crystal & space group & theory & result \\
\hline
Ti4H5 & P-43m & r2SCAN & volume of the conventional unit cell (9 atoms) 81.81 Å³; volume per atom 9.090 Å³ \\
HfSe2 & Pa-3 & rev-vdW-DF2 & cell volume V (Z = 4) 283.4 Å³; volume per atom 23.62 Å³ \\
ScAuSi & P-6m2 & r2SCAN & volume of the unit cell (Z = 2) 106.0 Å³ \\
Hg4Mg2SeTe5 & Cm & PET-MAD-S 1.6 (machine-learned potential) & volume of the unit cell 810.2 Å³; number of formula units Z 2; volume per atom 33.76 Å³ \\